Computed values

## Li2Ce4N4S3 (R3m)
r²SCAN+rVV10 results
volume of the unit cell (hexagonal axes): 661.0 Å³
number of formula units Z: 3
volume per atom: 16.95 Å³

## TiCuAu8 (C2/m)
EAM (force field) results
volume of the unit cell (20 atoms): 334.0 Å³
volume per atom: 16.70 Å³